{"formula": "orthorhombic lanthanum ruthenium carbide LaRuC2", "sg": "Cmcm, #63", "xc": "r2SCAN meta-GGA", "total magnetic moment per formula unit [μB]": 0.00}